DFT results

formula  space group  system  functional  remark  result
Nb<sub>2</sub>CSe  No. 194  -  r²SCAN  -  interband ε2 (0.5 eV) 40; interband ε2 (0.75 eV) 38; interband ε2 (1 eV) 29; interband ε2 (1.25 eV) 33; interband ε2 (1.5 eV) 33; interband ε2 (2 eV) 20
C<sub>7</sub>H<sub>16</sub>F<sub>3</sub>NO<sub>3</sub>S  No. 2  at 0.5 GPa  HSE06+D3  -  longest distance from S to its first shell of neighbours 1.439 Å; change in volume -4.454 %
CaCuSi3  I4mm  -  MS0  doubtful: it includes the strain energy of another functional's geometry  formation energy -0.12 eV/atom
Ba<sub>2</sub>Al  No. 139  -  r2SCAN+rVV10  -  volume 44.7 Å³/atom
Y<sub>3</sub>Fe<sub>6</sub>Al<sub>2</sub>  No. 229  -  r²SCAN  -  magnetisation 0.83 T; spin polarisation at Fermi level -54 %
C<sub>6</sub>H<sub>2</sub>F<sub>4</sub>  No. 14  -  HSE06+D3(BJ)  -  electron effective mass 2.31 m_e
RbLiB2H8  Cmc2_1, No. 36  -  r²SCAN  -  refractive indices for light polarised (along a) 1.569; refractive indices for light polarised (along b) 1.548; refractive indices for light polarised (along c) 1.566
ordered Sn<sub>0.5</sub>Ge<sub>0.5</sub>Te  No. 62  (001) facet, terminated by Ge over Te  r2SCAN+rVV10  -  outer atoms move out from slab middle (Ge) 0.04 Å